Calculated properties

Compound; Symmetry; System; Functional; Remark; Result
orthorhombic In6Pd5; Immm, #71; -; r2SCAN; -; "shear modulus 37.3 GPa; Young's modulus 101 GPa; Poisson ratio 0.35; density 9.93 g/cm³; hydrostatic bulk modulus 116 GPa; universal anisotropy index 0.94"
2H-WTe2; -; tellurium vacancy; r²SCAN+rVV10 with HSE06 band edges; -; "zero phonon line (hole capture at charge -1) 1.05 eV; relaxation energy (hole capture at charge -1) 0.17 eV; mean phonon energy (hole capture at charge -1) 13 meV; lower bound on the Huang Rhys factor (hole capture at charge -1) 13.7; classical barrier to nonradiative capture (hole capture at charge -1) 1.09 eV; emission peak if radiative (hole capture at charge -1) 0.87 eV"
orthorhombic Ga2CaS4; Cccm, #66; evaluated at temperature T = 600 K; r2SCAN; -; "lattice thermal conductivity within one 100 nm grain (a) 2.2 W/(m K); lattice thermal conductivity within one 100 nm grain (b) 0.90 W/(m K); lattice thermal conductivity within one 100 nm grain (c) 0.85 W/(m K)"
LiTiCl4; P2/m; -; r²SCAN+U+rVV10; -; calculated layer band gap 2.01 eV
monoclinic NiFe; Cm, #8; -; r2SCAN; -; "plasma frequency 6.12 eV; rms Fermi velocity 4.72 ×10⁵ m/s; resistivity times mean free path 9.11 ×10⁻¹⁶ Ω m²; lowest plasma frequency 5.58 eV; highest plasma frequency 6.90 eV; resistivity times mean free path along best axis 6.15 ×10⁻¹⁶ Ω m²"
rhombohedral BiBaO3; -; -; r²SCAN + SOC; -; "valence spin splitting 0.00 meV; valence spin splitting coefficient α 0.00 eV Å; conduction spin splitting 0.00 meV; conduction spin splitting coefficient α 0.00 eV Å"
amorphous GeSbTe (atomic ratio Ge:Sb:Te = 36:28:36); -; -; r²SCAN with HSE06's shift; a learned potential made the glass; refractive index at 1550 nm 5.261
berndtite (SnS2); P-3m1, #164; -; r²SCAN+rVV10; -; lattice thermal conductivity in its best direction at 300 K by the Boltzmann equation in r2SCAN 16.14 W/(m K)
triclinic C10H6N2O4; P-1, #2; -; r²SCAN+rVV10; -; "energy above hull 511 meV/atom; cohesive energy 5.15 eV/atom; density 1.69 g/cm³"
monoclinic U2MgCs2Te6; C2/m, #12; -; r²SCAN+rVV10; -; "plasma frequency 0.23 eV; rms Fermi velocity 0.92 ×10⁵ m/s; resistivity times mean free path 964 ×10⁻¹⁶ Ω m²; lowest plasma frequency 0.03 eV; highest plasma frequency 0.31 eV; resistivity times mean free path along best axis 538 ×10⁻¹⁶ Ω m²"
NaY(CO3)F2; Pnma; -; r2SCAN; -; "electron mass (along a) 1.1 m_e; electron mass (along b) 4.8 m_e; electron mass (along c) 20 m_e"
monoclinic AlLaTe3; C2/m, #12; evaluated at temperature T = 600 K; r²SCAN+rVV10; -; "frequency below which heat is carried in 100 nm grains (50%) 36 cm-1; frequency below which heat is carried in 100 nm grains (90%) 100 cm-1"
orthorhombic InTi2; Cmcm, #63; -; r2SCAN; The state that began with all its spins parallel has lost its moments, and lies 35 meV per spin above this order in r2SCAN, which is far less than parallel spins do in the model. So its spins don't follow the model, and none of these values can be relied on; Curie Weiss temperature -298 K
rhombohedral AlAu3Sc4; R-3m, #166; -; r2SCAN; -; "absorption of a small sphere in water (400 to 700 nm) 19 μm²/μm³; absorption of a small sphere in water (700 to 1350 nm) 8.8 μm²/μm³"
2H-MoSeS; -; -; r2SCAN; -; "band edge's slope at 300 K (valence edge at a fixed lattice) 0.00 meV/K; band edge's zero point shift (valence edge at a fixed lattice) 4 meV; band edge's shift at 300 K (valence edge at a fixed lattice) 3 meV"
orthorhombic Ca5SiO12As2; P212121, #19; -; r2SCAN; -; "mean Bader charge (Ca) 1.64 e; mean Bader charge (Si) 3.29 e; mean Bader charge (As) 2.79 e; mean Bader charge (O) -1.42 e"
orthorhombic BaGeN2; Cmce, #64; p-type transport; HSE06 + SOC; -; "Seebeck coefficient at 900 K (doping 1e+18 per cm³) 770 μV/K; Seebeck coefficient at 900 K (doping 1e+19 per cm³) 572 μV/K; Seebeck coefficient at 900 K (doping 1e+20 per cm³) 376 μV/K; Seebeck coefficient at 900 K (doping 1e+21 per cm³) 201 μV/K"
ScAgAuIn; F-43m; -; r2SCAN; -; "absorption of a small sphere in water (400 to 700 nm) 18 μm²/μm³; absorption of a small sphere in water (700 to 1350 nm) 4.5 μm²/μm³"
triclinic C11H11N3S2; P-1, #2; -; r²SCAN+rVV10; -; "mean Bader charge (C) 0.20 e; mean Bader charge (H) 0.14 e; mean Bader charge (N) -1.32 e; mean Bader charge (S) 0.11 e"
YbAuSn; Imm2; -; r2SCAN; -; bulk modulus 72 GPa
Zn0.75Mn0.25S; F-43m; random alloy; r2SCAN; -; "mixing energy 12.3 meV/atom; interaction parameter 0.131 eV per shared site; density 3.92 g/cm³"
tetragonal Ga7ZnSr2; P-4m2, #115; -; r2SCAN; -; "shear modulus 27.6 GPa; Young's modulus 71.5 GPa; Poisson ratio 0.30; density 5.86 g/cm³; hydrostatic bulk modulus 58.2 GPa; universal anisotropy index 0.21"
ScRuCu2; P4/mmm; -; r2SCAN; -; "permittivity at 633 nm (ε1) 2.7; permittivity at 633 nm (ε2) 32"
Mg4TiN4; P-1; (10-1) surface, ending in Mg over N, Mg, N, Mg and MgN; r2SCAN; -; surface energy 1.4 J/m²